| Crystal | Space group | Case | Method | Result |
|---|---|---|---|---|
| Sn4In8Cd3CoAs16 | #119 | (116) facet | r2SCAN+rVV10 | surface energy 0.78 J/m² |
| Mn3GaN (manganese gallium nitride) | #221 | - | r²SCAN | energy of formation -0.41 eV per atom |
| KIrF6 (potassium hexafluoroiridate(V)) | - | film with its surfaces parallel to the (11-20) planes, about 8 Å thick, orientation given in the ordered crystal's axes, with chlorine in place of the outermost fluorine | PBEsol | mean distance to the nearest neighbour 2.079 Å; height between the outermost atoms 7.586 Å; distance from a replaced site to the nearest atom of the rest of the film 2.230 Å |
| AuK5Sb2 | #166 | - | HSE06 | theoretical band gap 1.58 eV |